Simulation summary

Q: What does r²SCAN give for ZrMnRh4Zn2 in P4/mmm?
A: The principal EFG component V_zz at the Zr site is -0.16 ×10²¹ V/m², the EFG asymmetry parameter η at the Zr site is 0.04, the absolute value of eQV_zz/h at the zirconium nucleus is 0.688 MHz, the max. NQR freq. (Zr) is 0.206 MHz, the principal EFG component V_zz at the Mn site is -0.49 ×10²¹ V/m² and the EFG asymmetry parameter η at the Mn site is 0.88.

Q: What does HSE06 give for ordered Sn0.25Si0.625Ge0.125 in Pm (remark: doubtful)?
A: The effective mass of electrons is 0.33 m_0.

Task: estimate the r2SCAN+rVV10 result for Rb2SnBi in Pbcm.
Answer: principal EFG component V_zz at the Sn site 11.9 ×10²¹ V/m², EFG asymmetry parameter η at the Sn site 0.70, principal EFG component V_zz at the Bi site -70.3 ×10²¹ V/m², EFG asymmetry parameter η at the Bi site 0.36, absolute value of eQV_zz/h at the bismuth nucleus 717 MHz and max. NQR freq. (Bi) 118 MHz

Q: What does r2SCAN+SOC give for hole-type charge carriers in Ca2SnTe3 in Immm (remark: The undoped crystal's own electrons and holes change the coefficient by 10 μV/K or more up to 10¹⁸ per cm³ at 900 K, and the second set's often at heavier doping and lower temperature too. Those values hang on the gap, and on giving electrons and holes the same relaxation time. r2SCAN usually makes a gap too narrow. HSE06 gives these bands a gap of 1.51 eV)?
A: The Seebeck coefficient (1e+18 cm⁻³ doping, 600 K) is 666 μV/K, the Seebeck coefficient (1e+19 cm⁻³ doping, 600 K) is 468 μV/K, the Seebeck coefficient (1e+20 cm⁻³ doping, 600 K) is 272 μV/K and the Seebeck coefficient (1e+21 cm⁻³ doping, 600 K) is 68 μV/K.

Task: estimate the r2SCAN+rVV10 result for NiSO3·5H2O in P1.
Answer: net magnetic moment μ 0.00 μB/atom

Task: estimate the r2SCAN+U result for Rb4La3PuO8 in R-3m.
Answer: average volume per atom 19.5 Å3/atom

Task: estimate the r²SCAN result for SrTaO3 in Pnma (T = 600 K).
Answer: median phonon mean free path for heat conduction 1.9 nm, κ-weighted median phonon speed 2.6 km/s and median relaxation time of heat-carrying phonons 0.87 ps

Task: estimate the r²SCAN result for Ti2Pt2AlSb in I-42d (remark: signs depend on the cell's orientation).
Answer: second-order nonlinear coefficient d14 -74.0 pm/V

Task: estimate the r2SCAN+rVV10 result for C13H12N4O2S2 in P-1.
Answer: computed E_g 3.07 eV

Q: What does r²SCAN give for TlBi2InO6 in R3?
A: The Bi 6p orbital occupancy per atom is 1.3, the occupied Bi 6p band centre relative to the VBM is -3.24 eV, the In 5s orbital occupancy per atom is 0.6, the occupied In 5s band centre relative to the VBM is -4.79 eV, the In 5p orbital occupancy per atom is 0.7 and the occupied In 5p band centre relative to the VBM is -3.23 eV.

Task: estimate the r²SCAN result for CaTeO3 in P21.
Answer: high-frequency edge of the phonon DOS 806 cm^-1, frequency of the highest longitudinal optical (LO) mode at the Γ point 805 cm^-1, average phonon frequency ⟨ω⟩ 320 cm^-1, Debye temperature Θ_D based on the mean phonon frequency ⟨ω⟩ 614 K, maximum phonon gap 225 cm^-1 and vibrational energy at 0 K 59.5 meV atom⁻¹

Task: estimate the r²SCAN result for MgBeSe2 in I-42d.
Answer: average volume per atom 21.3 Å3/atom

Task: estimate the r2SCAN+SOC result for electron carriers in Na2CdSn in P6_3/mmc (remark: The undoped crystal's own electrons and holes change the coefficient by 10 μV/K or more up to 10²⁰ per cm³ at 300 K, up to 10²⁰ at 600 K and up to 10²⁰ at 900 K, and the second set's often at heavier doping and lower temperature too. Those values, of which some even have their sign reversed, hang on the overlap, and on giving electrons and holes the same relaxation time. r2SCAN can close a real gap).
Answer: Seebeck coefficient (1e+18 cm⁻³ doping, 600 K) 2 μV/K, Seebeck coefficient (1e+19 cm⁻³ doping, 600 K) 0 μV/K, Seebeck coefficient (1e+20 cm⁻³ doping, 600 K) -17 μV/K and Seebeck coefficient (1e+21 cm⁻³ doping, 600 K) -63 μV/K

Task: estimate the HSE06 result for As_i in hexagonal BN.
Answer: ZPL for capture of a valence-band hole (initial charge state -1) 3.15 eV, reorganization energy for hole capture by the q = -1 defect 0.69 eV, mean phonon energy ħω for hole capture at q = -1 99 meV, lower bound on the electron–phonon coupling strength (Huang–Rhys S) for hole capture at defect charge -1 7.0, classical nonradiative hole-trapping barrier (defect charge -1 before capture) 2.20 eV and PL peak position for radiative hole capture by the -1 charge state 2.46 eV

Task: estimate the r2SCAN+D3(BJ)-ATM+SOC result for a sheet of Sn2Se3Te in Pm (1 layer) (remark: doubtful).
Answer: surface EA 5.46 eV

Q: What does DD-RSH-CAM give for V_Po in GaPoBr in P2_1/c?
A: The (+2/0) charge transition level above the VBM is 0.96 eV and the (+2/0) charge transition level below the CBM is 1.68 eV.